Calculated properties

rhombohedral La2NCl (No. 166), (0001) face; BEEF-vdW, on RPBE's structures; adsorption energy ΔE_O calculated with the BEEF-vdW functional: -3.05 eV